Simulation summary

formula & symmetry & functional & remark & formation energy per atom [eV per atom] & expt. \\
\hline
ordered In₀.₃₇₅Ga₀.₆₂₅P & P3m1 & LDA & doubtful: it includes the strain energy of another functional's geometry & -0.29 & - \\
Ni₃Pt & I4/mmm & PBEsol & - & -0.07 & - \\
BiSc₆As₂S₃ & C2/m & r2SCAN & - & -1.69 & - \\
Pt₃Pr₃Sb₄ & I4̄3d & r2SCAN & - & -1.14 & - \\
ZnCoPdO4 & Imma & r2SCAN & - & -1.08 & - \\
CdGaAsS & Pca21 & HSE06+D3 & - & -0.56 & - \\
ZnPb2Se3 & P-3m1 & vdW-DF-C09 & - & -0.52 & - \\
V₃BiPb₃O₁₂ & Cc & PBEsol & - & -1.96 & - \\
V₃Ti₄N₈ & R3̄m & r2SCAN & - & -1.54 & - \\
PbIr₂Ca₂ & Immm & PBEsol & - & -0.34 & - \\
La₃GeI₃ & I4₁32 & r2SCAN+rVV10 & - & -1.51 & - \\
AlRu₃Ti₂ & P4/mmm & HSE06 & - & -1.01 & - \\
VRb₂FrTe₄ & I4̄2m & PET-MAD-S 1.6 (machine-learned potential) & - & -0.92 & - \\
TaAsO₄ & C2/m & r2SCAN+rVV10 & - & -2.33 & - \\
Bi₃In₄Se & I4̄2m & r2SCAN+SOC & - & -0.14 & - \\
Zn₃Ag₂Sc₃ & P6̄2m & r2SCAN & - & -0.21 & - \\
NaCu3MnTeO6 & C2 & r2SCAN+U & - & -1.27 & - \\
Ti₂GeC MAX phase & - & rVV10 & - & -0.75 & - \\
ordered AlSb₀.₆As₀.₄ & Cm & r2SCAN & - & -0.39 & - \\
wurtsalt ZrZnN₂ & - & HSE06 & - & -1.02 & - \\
β-K₂CO₃ & - & r2SCAN & - & -1.91 & K2CO3 (P21/c): formation enthalpy -274.46 kcal/mol, or -1.9836 eV/atom \\
Pt₂Rb₂CsFrH₄ & Amm2 & r2SCAN & - & -0.36 & - \\
CoEuAs₂ & Cmcm & r2SCAN & - & -0.77 & - \\
Sn₂IrCa & Cmcm & r2SCAN & - & -0.63 & - \\